Computed values

Calculations on ZrSb₂ (zirconium diantimonide) in I4/mcm, tetragonal with r²SCAN, harmonic yield a r2SCAN first phonon gap ω_top/ω_bottom (no gap = 1) of 1, a zero-point energy (ZPE) calculated with r2SCAN of 25.1 meV atom⁻¹ and a lattice vibrational entropy (r2SCAN, T = 298 K) of 114.6 J/(mol K).
Calculations on IrSb₂ in P2₁/c, monoclinic (element: Sb) with r²SCAN+rVV10, harmonic yield a r2SCAN first phonon gap ω_top/ω_bottom (no gap = 1) of 1, a zero-point energy (ZPE) calculated with r2SCAN of 28.6 meV atom⁻¹, a lattice vibrational entropy (r2SCAN, T = 298 K) of 103.8 J/(mol K), a r2SCAN Sb-projected mean phonon frequency ⟨ω⟩ of 159 cm-1, an antimony mean force constant ⟨F⟩ calculated with r2SCAN of 200 N/m and a r2SCAN rms vibrational amplitude of Sb per Cartesian direction at 0 K of 0.0317 Å.
With r²SCAN+rVV10, harmonic, we obtain for NaAgI2 in R-3m (element: Ag) a r2SCAN first phonon gap ω_top/ω_bottom (no gap = 1) of 1.31, a zero-point energy (ZPE) calculated with r2SCAN of 15.0 meV atom⁻¹, a lattice vibrational entropy (r2SCAN, T = 298 K) of 208.0 J/(mol K), a r2SCAN Ag-projected mean phonon frequency ⟨ω⟩ of 53 cm-1, a silver mean force constant ⟨F⟩ calculated with r2SCAN of 21 N/m and a r2SCAN rms vibrational amplitude of Ag per Cartesian direction at 0 K of 0.0587 Å.
Calculations on Y₃W₂SbO₁₂ in P2, monoclinic with r²SCAN, harmonic yield a r2SCAN first phonon gap ω_top/ω_bottom (no gap = 1) of 1.04, a zero-point energy (ZPE) calculated with r2SCAN of 65.2 meV atom⁻¹ and a lattice vibrational entropy (r2SCAN, T = 298 K) of 365 J/(mol K).
With r²SCAN, harmonic, we obtain for Li₇Sr₃Mg₃O₃F₁₃ in P4/nmm, tetragonal a r2SCAN first phonon gap ω_top/ω_bottom (no gap = 1) of 1, a zero-point energy (ZPE) calculated with r2SCAN of 56.6 meV atom⁻¹, a lattice vibrational entropy (r2SCAN, T = 298 K) of 589 J/(mol K) and a harmonic ρc_v(298 K) from r2SCAN of 3.12 MJ/(m³·K).
With harmonic phonons (r²SCAN, with PBEsol+U's Born charges), we obtain for Mg16Cr7PN24 in Pm a r2SCAN first phonon gap ω_top/ω_bottom (no gap = 1) of 1.02, a zero-point energy (ZPE) calculated with r2SCAN of 81.1 meV atom⁻¹, a lattice vibrational entropy (r2SCAN, T = 298 K) of 701 J/(mol K) and a r2SCAN harmonic phonon heat capacity at 298 K of 830 J/(mol K).
With r²SCAN+rVV10, harmonic, we obtain for CaHfSb₂ in R3̄m, rhombohedral a r2SCAN first phonon gap ω_top/ω_bottom (no gap = 1) of 1, a zero-point energy (ZPE) calculated with r2SCAN of 23.5 meV atom⁻¹ and a lattice vibrational entropy (r2SCAN, T = 298 K) of 159.2 J/(mol K).
Measurements on Li2O2 (P63/mmc) find a standard entropy of 13.5 cal/(mol K) (298 K). Calculations on Li₂O₂ (dilithium peroxide) in P6̄m2, hexagonal with r²SCAN, harmonic yield a r2SCAN first phonon gap ω_top/ω_bottom (no gap = 1) of 1.17, a zero-point energy (ZPE) calculated with r2SCAN of 74.6 meV atom⁻¹ and a lattice vibrational entropy (r2SCAN, T = 298 K) of 61.2 J/(mol K).
Calculations on AlPSe₂S₂ in C2, monoclinic with r²SCAN+rVV10, harmonic (remark: relaxed again to a c axis 19% shorter than its try's) yield a r2SCAN first phonon gap ω_top/ω_bottom (no gap = 1) of 1.17, a zero-point energy (ZPE) calculated with r2SCAN of 45.9 meV atom⁻¹ and a lattice vibrational entropy (r2SCAN, T = 298 K) of 184.8 J/(mol K).
With r²SCAN, harmonic, we obtain for Ca₂RuSi₂ in C2/m, monoclinic a r2SCAN first phonon gap ω_top/ω_bottom (no gap = 1) of 1.15, a zero-point energy (ZPE) calculated with r2SCAN of 39.2 meV atom⁻¹ and a lattice vibrational entropy (r2SCAN, T = 298 K) of 140.0 J/(mol K).
Calculations on CsNa₂CuAg₂Sb₂ in C2/m, monoclinic with r²SCAN+rVV10, harmonic yield a r2SCAN first phonon gap ω_top/ω_bottom (no gap = 1) of 1.09, a zero-point energy (ZPE) calculated with r2SCAN of 19.4 meV atom⁻¹ and a lattice vibrational entropy (r2SCAN, T = 298 K) of 367.2 J/(mol K).
With r²SCAN+rVV10, harmonic, we obtain for marcasite-type ruthenium diantimonide (RuSb2) (element: Sb) a r2SCAN first phonon gap ω_top/ω_bottom (no gap = 1) of 1, a zero-point energy (ZPE) calculated with r2SCAN of 30.9 meV atom⁻¹, a lattice vibrational entropy (r2SCAN, T = 298 K) of 98.1 J/(mol K), a r2SCAN Sb-projected mean phonon frequency ⟨ω⟩ of 153 cm-1, an antimony mean force constant ⟨F⟩ calculated with r2SCAN of 185 N/m and a r2SCAN rms vibrational amplitude of Sb per Cartesian direction at 0 K of 0.0322 Å.
Calculations on V₂Ni₂Pt in Immm, orthorhombic with r²SCAN, harmonic yield a r2SCAN first phonon gap ω_top/ω_bottom (no gap = 1) of 1, a zero-point energy (ZPE) calculated with r2SCAN of 34.9 meV atom⁻¹ and a lattice vibrational entropy (r2SCAN, T = 298 K) of 150.5 J/(mol K).
Calculations on Rb₂KAg₉Au₆ in P6/mmm, hexagonal with r²SCAN, harmonic yield a r2SCAN first phonon gap ω_top/ω_bottom (no gap = 1) of 1, a zero-point energy (ZPE) calculated with r2SCAN of 17.6 meV atom⁻¹ and a lattice vibrational entropy (r2SCAN, T = 298 K) of 853 J/(mol K).
With r²SCAN, harmonic, we obtain for Al₂B₅ in C2/m, monoclinic a r2SCAN first phonon gap ω_top/ω_bottom (no gap = 1) of 1, a zero-point energy (ZPE) calculated with r2SCAN of 100.5 meV atom⁻¹ and a lattice vibrational entropy (r2SCAN, T = 298 K) of 74.2 J/(mol K).
With harmonic phonons (r²SCAN, with PBEsol+U's Born charges), we obtain for MgBeMn₂Ga₄Mo₃O₁₆ in P3m1, trigonal a r2SCAN first phonon gap ω_top/ω_bottom (no gap = 1) of 1.03, a zero-point energy (ZPE) calculated with r2SCAN of 74.8 meV atom⁻¹, a lattice vibrational entropy (r2SCAN, T = 298 K) of 432 J/(mol K) and a r2SCAN harmonic phonon heat capacity at 298 K of 489 J/(mol K).